First-principles data

CrHf3Se8 in R-3m by r2SCAN+rVV10 -> cell volume (hexagonal axes) 886.0 Å³, number of atoms in the cell 36, volume per atom 24.61 Å³
CaSi2 in I41/amd by DFT (PBEsol) -> volume of the conventional unit cell 240.3 Å³, number of formula units Z 4
BaCaAl4Ga4 in Cmmm by DFT (PBE) -> cell volume (20 atoms) 437.7 Å³, volume per atom 21.89 Å³
barium hexafluorostannate in R-3m by SevenNet-0 (machine-learned potential) -> unit cell volume (hexagonal axes) 381.9 Å³, number of formula units Z 3
LaYCN2O2 in P3m1 by r2SCAN meta-GGA -> cell volume (Z = 1) 106.9 Å³
BaCaBi in I4/mmm by SevenNet-0 (machine-learned potential) -> cell volume (12 atoms) 472.2 Å³, volume per atom 39.35 Å³
ZnRuGa in Cmcm by HSEsol -> volume of the unit cell (Z = 4) 162.7 Å³, volume per atom 13.55 Å³
Ti22N29 in C2/m by r2SCAN meta-GGA -> unit-cell volume 1052 Å³, number of formula units Z 2
aragonite-type lead carbonate by DFT (PBEsol) -> volume of the conventional unit cell 265.3 Å³, number of formula units Z 4
Y5Zn2Te2 in Cmcm by r2SCAN+rVV10 -> unit cell volume (Z = 4) 929.9 Å³, volume per atom 25.83 Å³
TiMo7 in P4/mmm by r2SCAN meta-GGA -> unit cell volume 124.8 Å³, number of formula units Z 1, volume per atom 15.60 Å³
CrB-type CaSi in Cmcm by DFT (PBEsol) -> conventional cell volume 184.5 Å³, number of atoms in the cell 8
BaSrZrHfO6 in Pmmm by SevenNet-l3i5+D3(BJ) (machine-learned potential) -> cell volume 145.7 Å³, number of formula units Z 1, volume per atom 14.57 Å³
MoRu2Al in Fm-3m by DFT (PBEsol) -> unit cell volume 222.1 Å³, number of atoms in the cell 16, volume per atom 13.88 Å³
MgZn3O4 in Cmmm by DFT-LDA -> volume of the conventional unit cell 149.0 Å³, number of atoms in the cell 16
CsVN2 in Fd-3m by r2SCAN meta-GGA -> conventional cell volume 575.3 Å³, number of formula units Z 8